With r²SCAN+rVV10, we obtain for antimony-121 Mössbauer spectra of ScZrSb<sub>2</sub> in R-3m a chemical isomer shift of antimony with respect to InSb of 1.51 mm/s, a Sb Mössbauer quadrupole coupling constant e²qQ of 0.24 mm/s, an antimony electric field gradient (V<sub>zz</sub>) of -0.55 ×10²¹ V/m² and an asymmetry parameter of the electric field gradient at Sb of 0.00.
Calculations on the 121Sb Mössbauer spectrum of Y6SbP4 in Cmcm with DFT-r2SCAN yield a chemical isomer shift of antimony with respect to InSb of 1.51 mm/s, a Sb Mössbauer quadrupole coupling constant e²qQ of 5.04 mm/s, an antimony electric field gradient (V<sub>zz</sub>) of -11.5 ×10²¹ V/m² and an asymmetry parameter of the electric field gradient at Sb of 0.79.
Calculations on antimony-121 Mössbauer spectra of In<sub>8</sub>Sb in I4/mmm with DFT-r2SCAN yield a chemical isomer shift of antimony with respect to InSb of -2.93 mm/s, a Sb Mössbauer quadrupole coupling constant e²qQ of -2.48 mm/s, an antimony electric field gradient (V<sub>zz</sub>) of 5.66 ×10²¹ V/m² and an asymmetry parameter of the electric field gradient at Sb of 0.00.
Calculations on the 121Sb Mössbauer spectrum of Rh2GeSb in Pmc21 with DFT-r2SCAN yield a chemical isomer shift of antimony with respect to InSb of 1.54 mm/s, a Sb Mössbauer quadrupole coupling constant e²qQ of 4.72 mm/s, an antimony electric field gradient (V<sub>zz</sub>) of -10.8 ×10²¹ V/m² and an asymmetry parameter of the electric field gradient at Sb of 0.77.
Calculations on antimony-121 Mössbauer spectra of Ti<sub>4</sub>NbSiSb<sub>2</sub> in I4/mcm with DFT-r2SCAN yield a chemical isomer shift of antimony with respect to InSb of 2.25 mm/s, a Sb Mössbauer quadrupole coupling constant e²qQ of -6.52 mm/s, an antimony electric field gradient (V<sub>zz</sub>) of 14.9 ×10²¹ V/m² and an asymmetry parameter of the electric field gradient at Sb of 0.45.
With r²SCAN+rVV10, we obtain for antimony-121 Mössbauer spectra of Ba<sub>2</sub>Ca<sub>2</sub>Sb<sub>2</sub>O in I4/mmm a chemical isomer shift of antimony with respect to InSb of 1.56 mm/s, a Sb Mössbauer quadrupole coupling constant e²qQ of -1.15 mm/s, an antimony electric field gradient (V<sub>zz</sub>) of 2.62 ×10²¹ V/m² and an asymmetry parameter of the electric field gradient at Sb of 0.00.
With r²SCAN+rVV10, we obtain for antimony-121 Mössbauer spectra of SrSbAs in P2<sub>1</sub>/m a chemical isomer shift of antimony with respect to InSb of -1.85 mm/s, a Sb Mössbauer quadrupole coupling constant e²qQ of 4.61 mm/s and an antimony electric field gradient (V<sub>zz</sub>) of -10.5 ×10²¹ V/m².
Calculations on antimony-121 Mössbauer spectra of Cs<sub>4</sub>GeSb<sub>2</sub>Cl<sub>12</sub> in R-3m with r²SCAN+rVV10 yield a chemical isomer shift of antimony with respect to InSb of -9.25 mm/s, a Sb Mössbauer quadrupole coupling constant e²qQ of 2.89 mm/s, an antimony electric field gradient (V<sub>zz</sub>) of -6.59 ×10²¹ V/m² and an asymmetry parameter of the electric field gradient at Sb of 0.00.
With r²SCAN+rVV10, we obtain for antimony-121 Mössbauer spectra of Li<sub>2</sub>SbBr<sub>6</sub> in Pnnm a chemical isomer shift of antimony with respect to InSb of -4.55 mm/s, a Sb Mössbauer quadrupole coupling constant e²qQ of 0.84 mm/s, an antimony electric field gradient (V<sub>zz</sub>) of -1.91 ×10²¹ V/m² and an asymmetry parameter of the electric field gradient at Sb of 0.17.
Calculations on antimony-121 Mössbauer spectra of SrLaSbTe in R3m with r²SCAN+rVV10 yield a chemical isomer shift of antimony with respect to InSb of 1.23 mm/s, a Sb Mössbauer quadrupole coupling constant e²qQ of -1.23 mm/s, an antimony electric field gradient (V<sub>zz</sub>) of 2.80 ×10²¹ V/m² and an asymmetry parameter of the electric field gradient at Sb of 0.00.
Calculations on the 121Sb Mössbauer spectrum of Fr2PtSb2 in Cmcm with r²SCAN+rVV10 yield a chemical isomer shift of antimony with respect to InSb of 0.00 mm/s, a Sb Mössbauer quadrupole coupling constant e²qQ of -9.84 mm/s, an antimony electric field gradient (V<sub>zz</sub>) of 22.4 ×10²¹ V/m² and an asymmetry parameter of the electric field gradient at Sb of 0.26.